{"compound": "Zn4P6N12S", "space_group": "I-43m", "system": "Mn-for-Zn substitution", "method": "r²SCAN with HSE06 band edges", "E_ZPL (electron capture, initial charge +1) [eV]": 4.87, "relaxation energy for electron capture in charge state +1 [eV]": 0.48, "avg. phonon energy (e⁻ capture at q = +1) [meV]": 91, "Huang–Rhys factor S (lower bound, electron capture, q = +1)": 5.3, "PL band maximum ħω_max for radiative capture of a CBM electron in charge state +1 [eV]": 4.39}
{"compound": "CuMgInTe3", "space_group": "Cm", "system": "N-for-Te substitution, on the 2a site, fractional coordinates 0.84, 0, 0.6", "method": "HSE06 hybrid DFT", "(0/-1) level relative to the valence band maximum [eV]": 0.05, "(0/-1) level's depth below the conduction band minimum [eV]": 1.37}
{"compound": "KAg2CrCl6", "space_group": "R3", "method": "r²SCAN+U+rVV10", "V_zz at the K nucleus [×10²¹ V/m²]": 0.46, "η of the EFG at K": 0.00, "K quadrupolar coupling constant C_Q (absolute value) [MHz]": 0.667, "highest nuclear quadrupole resonance frequency of potassium [MHz]": 0.334, "V_zz at the Cr nucleus [×10²¹ V/m²]": 0.07, "η of the EFG at Cr": 0.00}
{"compound": "C8H14AgNO5S", "space_group": "P-1", "method": "r²SCAN+rVV10", "ΔE_hull [meV per atom]": 157, "cohesion energy [eV per atom]": 4.44, "density [g/cm³]": 2.13}
{"compound": "Pm-3m KMgF3(110) on P-3m1 CaMg2As2(0001)", "method": "r²SCAN+rVV10 with HSE06 band edges", "VBM of the film relative to the substrate [eV]": -7.30, "CBM of the film relative to the substrate [eV]": 0.654}
{"compound": "Fe3Co4Ir", "space_group": "P4/mmm", "method": "r2SCAN meta-GGA", "worst-axis resistivity scaling figure of merit ρ_0 × λ [×10⁻¹⁶ Ω m²]": 9.48, "charge-current spin polarization P_j [%]": 57}
{"compound": "α-ruthenium(III) iodide", "space_group": "R-3", "system": "2D sheet, 3L", "method": "rVV10", "WF [eV]": 5.43}
{"compound": "ScNiGa2", "space_group": "Cmcm", "method": "r2SCAN meta-GGA", "B_0 [GPa]": 119}
{"compound": "SrMg8Zn4", "space_group": "I4/mmm", "method": "r2SCAN meta-GGA", "ΔE_f [eV per atom]": -0.12}
{"compound": "beta-molybdenum disilicide", "system": "sheared by +5.4% between the [1-100] and [0001] axes", "method": "r2SCAN meta-GGA", "average nearest-neighbor distance [Å]": 2.522, "shortest bond length from Si to its first coordination sphere [Å]": 2.513, "maximum distance from Si to its first-shell neighbors [Å]": 2.695}
{"compound": "Zr5Si", "space_group": "Cmmm", "method": "r2SCAN meta-GGA", "Drude plasma energy ħΩ_p [eV]": 3.70, "root-mean-square Fermi velocity [×10⁵ m/s]": 2.76, "bulk resistivity × electron mean free path [×10⁻¹⁶ Ω m²]": 11.5, "lowest plasma frequency ω_p [eV]": 2.22, "maximum plasma frequency [eV]": 4.36, "product of resistivity and electron mean free path along the most favourable axis [×10⁻¹⁶ Ω m²]": 8.78}
{"compound": "Al2GeO5", "space_group": "Pnnm", "method": "r2SCAN meta-GGA", "frequency of the most intense Raman mode [1/cm]": 856, "percentage share of the strongest Raman line in the spectrum's area": 25, "Raman efficiency of the strongest peak [×10⁻⁹ per cm per sr]": 33, "combined scattering efficiency of all Raman-active modes [×10⁻⁹ per cm per sr]": 140, "directionally averaged high-frequency permittivity": 2.85}